Computed values

GaVMo3S8 [R3m]
functional: r2SCAN meta-GGA
net magnetization: 0.10 T

orthorhombic CuPt2RhO6 [Cmmm]
functional: r2SCAN meta-GGA
net magnetization: 0.17 T
P(E_F): -86 %

monoclinic MnFe6Al3 [P21/m]
functional: r2SCAN meta-GGA
net magnetization: 1.65 T
P(E_F): -21 %

tetragonal BiCrIrO6 [P42nm]
functional: r²SCAN+U
net magnetization: 0.22 T
P(E_F): 52 %

tetragonal FeRh4Zn2In [P4/mmm]
functional: r2SCAN meta-GGA
net magnetization: 0.47 T
P(E_F): 13 %

monoclinic UH2Br2 [C2/m]
functional: r²SCAN+rVV10
net magnetization: 0.26 T

monoclinic BaMgCrF7 [P21/c]
functional: r²SCAN+U
net magnetization: 0.27 T

rhombohedral K4ThPu3S8 [R-3m]
functional: r²SCAN+rVV10
net magnetization: 0.43 T
P(E_F): 100 %

monoclinic Fe2Al [C2/m]
functional: r2SCAN meta-GGA
net magnetization: 1.56 T
P(E_F): -35 %

K3Cu2MnCl9 [P-3m1]
functional: r²SCAN+U
net magnetization: 0.10 T
P(E_F): 100 %

monoclinic YbCuW2O8 [P2/c]
functional: r2SCAN meta-GGA
net magnetization: 0.080 T
P(E_F): -100 %

Ca6Sn2P [P-62m]
functional: r2SCAN meta-GGA
net magnetization: 0.047 T
P(E_F): 88 %